First-principles data

NaLiCdTiO₄ (I4̄, #82), +1.5% (001) biaxial strain; r2SCAN meta-GGA; volume per atom: 13.3 Å3/atom
cubic zinc thioindate; r2SCAN meta-GGA; Frohlich mass (hole): 1.5 m_e; me* (Fröhlich model): 0.15 m_e
orthorhombic scandium monogermanide (001)/trigonal praseodymium oxyselenide (0001); r2SCAN+rVV10; shortest interfacial contact distance: 1.98 angstrom; potential step due to the interface dipole: 0.89 eV
Cd0.4375Mg0.5625S0.25Se0.75/In0.5625Al0.4375As on InP(110); HSE06 with spin–orbit coupling (remark: this method failed a lab check: barrier for electrons); conduction band step from Cd₀.₄₃₇₅Mg₀.₅₆₂₅S₀.₂₅Se₀.₇₅ to In₀.₅₆₂₅Al₀.₄₃₇₅As: 0.017 eV
disodium ditungstate (Cmc2₁, #36); r2SCAN meta-GGA; splitting of the top two valence bands: 0.00 eV
antifluorite diberyllium carbide; HSE06 hybrid DFT; theoretical Eg (direct): 5.14 eV; theoretical electronic band gap Eg with SOC included: 1.91 eV
Al4CO4 (Cmc21), +1% biaxial strain in the (001) plane, other dimensions held; r2SCAN meta-GGA; theoretical band gap Eg: 4.27 eV
AgCuGa₂Se₄ (I4̄, #82), holes; HSE06 with spin–orbit coupling; highest power factor normalised by the relaxation time at 300 K with a Seebeck coefficient of magnitude no less than 100 microvolts per K: 7.4 ×10¹⁰ W/(m K² s)
melt-quenched amorphous O₆₀Li₂₀Nb₂₀; r2SCAN+rVV10 (remark: a learned potential made the glass); harmonic specific heat at 100 K: 0.244 J/g·K; harmonic specific heat at 150 K: 0.381 J/g·K; harmonic specific heat at 200 K: 0.486 J/g·K; harmonic specific heat at 250 K: 0.565 J/g·K; harmonic specific heat at 300 K: 0.624 J/g·K; harmonic specific heat at 400 K: 0.700 J/g·K
Sc₄HfNi₅ (P4/mmm, #123); r2SCAN meta-GGA; average Sc Bader charge: 1.49 e; average Hf Bader charge: 1.45 e; average Ni Bader charge: -1.48 e
La₃Ti₄O₁₂ (Im3̄, #204); r2SCAN meta-GGA; formation energy: -3.56 eV/atom
1T-platinum disulphide; optB88-vdW; minimum optical phonon frequency ω_min at the Γ point (imaginary modes negative): 286.4 cm⁻¹
Fe₃PtMn₄ (Pmmm, #47); PET-OMat-S (machine-learned potential); formation energy: -0.02 eV/atom
NaCuInGaTe₄ (I4̄, #82); r2SCAN meta-GGA; minimum optical phonon frequency ω_min at the Γ point (imaginary modes negative): 37.05 cm⁻¹
Li₅La₅Si₄N₁₂ (P4̄b2, #117), V_La defect, 2d site at (0, 0.5, 0.5), at the chemical potential limit giving the lowest defect formation energy; r2SCAN with HSE06 band edges; defect formation energy ΔHD,q (q = -2, EF = EV): 8.20 eV; defect formation energy ΔHD,q (q = -3, EF = EV): 9.47 eV
Li₂SnGeSe₄ (Cm, #8), using the Li₂SnGeS₄ cell parameters; GGA-PBEsol; mean NN distance: 2.424 angstrom; first-shell ⟨d⟩ at the Se site: 2.461 angstrom